Compound  Symmetry  Functional  Remark  Result
SrAsP2  P-1  OFR2  -  volume of the conventional unit cell (Z = 2) 184.5 Å³
Li2CoCl4  Cmmm  DFT (PBEsol)  -  volume of the conventional unit cell 255.7 Å³; number of atoms in the cell 14; volume per atom 18.27 Å³
L10 NiCu  P4/mmm  SevenNet-0 (machine-learned potential)  -  volume of the conventional unit cell 22.65 Å³; number of formula units Z 1
Mg4ZnSe5  R3m  SevenNet-l3i5 (machine-learned potential)  -  volume of the conventional unit cell (hexagonal axes) 790.7 Å³; number of formula units Z 3
cubic Ru4Mn4Ti4Zr3Hf  P-43m  r2SCAN meta-GGA  doubtful  volume of the conventional unit cell 249.2 Å³; number of formula units Z 1; volume per atom 15.57 Å³
tetragonal Rh5PdCe2B2  I4/mmm  DFT (PBEsol)  -  volume of the conventional unit cell (Z = 2) 296.2 Å³; volume per atom 14.81 Å³
tetragonal Ga3Ir4MgY2  P-4m2  r2SCAN meta-GGA  -  volume of the conventional unit cell 181.7 Å³; number of atoms in the cell 10
trigonal MgCd3S2Se2  P3m1  MACE-MPA-0 (machine-learned potential)  -  volume of the conventional unit cell 220.0 Å³; number of formula units Z 1
CaGa2N2  P63/mmc  r2SCAN meta-GGA  -  volume of the conventional unit cell 131.9 Å³; number of formula units Z 2
rhombohedral TiSiC2  R3m  r2SCAN-L  -  volume of the conventional unit cell (hexagonal axes) 140.6 Å³; number of atoms in the cell 12; volume per atom 11.72 Å³
cubic Sc4P3Se  Pm-3m  r2SCAN meta-GGA  -  volume of the conventional unit cell 152.7 Å³; number of atoms in the cell 8; volume per atom 19.09 Å³
hexagonal Ni3Zr7  P6_3mc  r2SCAN meta-GGA  -  volume of the conventional unit cell (Z = 2) 391.4 Å³; volume per atom 19.57 Å³
monoclinic Sn2CuAs3  Cc  PET-OMAD-S (machine-learned potential)  -  volume of the conventional unit cell (Z = 4) 606.4 Å³
trigonal CNb2  P-3m1  SevenNet-0 (machine-learned potential)  -  volume of the conventional unit cell 42.97 Å³; number of formula units Z 1
orthorhombic CdHg2S3  Cmc2_1  r2SCAN+rVV10  -  volume of the conventional unit cell (24 atoms) 610.1 Å³; volume per atom 25.42 Å³
rhombohedral ordered Hg0.5Zn0.5Te  R3m  DFT-LDA  -  volume of the conventional unit cell (hexagonal axes) 363.3 Å³; number of atoms in the cell 12